Simulation summary

crystal	symmetry	functional	result
Sr3TeO6 (strontium orthotellurate)	R-3	DFT (r2SCAN)	cell volume V (hexagonal axes) 450.0 Å³; number of formula units Z 3
AgSbS3	C2/m	AM05	volume of the unit cell 479.6 Å³; number of formula units Z 4
Cd3ZnS3Se	P3m1	Stillinger-Weber (force field)	unit-cell volume (8 atoms) 192.6 Å³; volume per atom 24.07 Å³
Zr2NiPt	Amm2	DFT (r2SCAN)	cell volume (8 atoms) 143.8 Å³
Na2CdSnSe2S2	C2	MACE-MPA-0 (machine-learned potential)	unit-cell volume 472.4 Å³; number of formula units Z 2
Cu3CoNi2P3	Amm2	DFT (PBE)	cell volume V 215.2 Å³; number of atoms in the cell 18
Ga2SeSTe	Cc	SevenNet-l3i5 (machine-learned potential)	unit cell volume (20 atoms) 574.7 Å³
Sc4TiIn3	I4/mmm	DFT (r2SCAN)	conventional cell volume (16 atoms) 353.1 Å³; volume per atom 22.07 Å³